Calculated properties

Within PET-OMAD-S (machine-learned potential), GaAu₂ in I4/mmm, tetragonal (remark: doubtful: it relaxed to a cell whose proportions differ from the given one's by over 8%) is found to have a formation energy of -0.12 eV/atom.
Within r²SCAN, GaZn₂SrGe in I4mm, tetragonal is found to have a formation energy of -0.45 eV/atom.
gudmundite (FeSbS) was studied in r²SCAN+rVV10, where its formation energy equals -0.29 eV/atom.
Within r²SCAN, magnesium molybdate (MgMoO₄) in P1̄, triclinic is found to have a formation energy of -2.48 eV/atom. When MgMoO4 (C2/m) is measured, the formation enthalpy is -329.9 kcal/mol (298 K).
Within r²SCAN, Y2Zn2Ga in Cmmm is found to have a formation energy of -0.48 eV/atom.
PbTlSeCl in R3m, rhombohedral was studied in r²SCAN+rVV10, where its formation energy equals -0.89 eV/atom.
Pt₂B in P6₃/mmc, hexagonal was studied in HSE06, corrected for spin-orbit coupling, where its formation energy equals -0.22 eV/atom.
SnSi4C3Ge2 in Cm was studied in r²SCAN, where its formation energy equals 0.24 eV/atom.
Mn₂Nb₂Si in C2/m, monoclinic was studied in r²SCAN, where its formation energy equals -0.36 eV/atom.
Within N12, Ti2Sn in I4/mmm is found to have a formation energy of -0.44 eV/atom.
Within r²SCAN+rVV10, Cs2S2 in Immm is found to have a formation energy of -1.15 eV/atom.
NiMgLa₄ in F4̄3m, cubic was studied in r²SCAN, where its formation energy equals -0.16 eV/atom.